Formula; Space group; Case; Theory; Result
Ag2Al2Te3Se; C2; Te vacancy, site 2a at 0 0.71 0; r2SCAN+rVV10 with HSE06 band edges; "transition level above valence band (+2/0) 0.36 eV; transition level below conduction band (+2/0) 1.71 eV; transition level above valence band (0/-1) 1.32 eV; transition level below conduction band (0/-1) 0.75 eV; transition level above valence band (-1/-2) 1.61 eV; transition level below conduction band (-1/-2) 0.46 eV"
GaB3PAs3; Cm; -; GFN1-xTB (tight binding); lowest optical phonon at the zone centre (negative if imaginary) 21.95 cm⁻¹
monoclinic ZnSnSbAs; #9; Nb(Sn) defect; r2SCAN+rVV10 with HSE06 band edges; "unpaired electrons (charge 0) 1; unpaired electrons (charge -1) 2"
trigonal SrTiTeO6; #149; temperature: 300; r2SCAN; "lattice thermal conductivity in its best direction at 300 K by the Boltzmann equation in r2SCAN 7.16 W/(m K); mean lattice thermal conductivity with one isotope of each element at 300 K by the Boltzmann equation in r2SCAN 6.22 W/(m K); share of the heat-carrying phonons' scattering that is by four-phonon collisions at 300 K by the Boltzmann equation in r2SCAN 5.0 %; free path beyond which half of the heat is carried at 300 K by the Boltzmann equation in r2SCAN 27.4 nm; lattice thermal conductivity along a at 300 K by the Boltzmann equation in r2SCAN 7.16 W/(m K); lattice thermal conductivity along b at 300 K by the Boltzmann equation in r2SCAN 7.16 W/(m K)"
monoclinic BaP3; #12; n-type carriers; HSE06+SOC; "Seebeck coefficient at 900 K (doping 1e+18 per cm³) -566 μV/K; Seebeck coefficient at 900 K (doping 1e+19 per cm³) -377 μV/K; Seebeck coefficient at 900 K (doping 1e+20 per cm³) -187 μV/K"
Rh3Co; Pm-3m; +1.5% uniaxial strain along [110]; LDA; net moment 0.00 μB/atom
BaSn2S3; P21/m; interstitial O; the study of a defect (r2SCAN+rVV10, against HSE06's band edges); "defect's formation energy in mid-gap, under the growth that favours it 0.90 eV; interstitial's formation energy in mid-gap, from its element -1.85 eV"
rhombohedral FeCo4Ga3; #166; (0001) biaxial strain, ε = -1%; PBEsol+DMFT; "largest lasting moment of a d shell in the paramagnet 2.539 μB; largest instantaneous moment of a d shell 2.750 μB"